DFT results

We ran r²SCAN+U+rVV10 on Mn3PtO8 in R-3m (at 300 K) and found that its cubic anharmonic force as a percentage of the harmonic force at classical thermal displacements is 13, its four-phonon scattering as a percentage of all scattering of heat-carrying phonons is 3 and its 100 × κ$_{C}$/(κ$_{P}$ + κ$_{C}$) is 0.00.
We ran r²SCAN+rVV10 with HSE06 band edges on a film of cubic HoAuSn(110) on orthorhombic BeO$_{2}$H$_{2}$(001) (remark: 4f levels left out) and found that its barrier height for holes going from HoAuSn to BeO$_{2}$H$_{2}$ is 5.68 eV and its barrier height for electrons going from BeO$_{2}$H$_{2}$ to HoAuSn is -1.88 eV.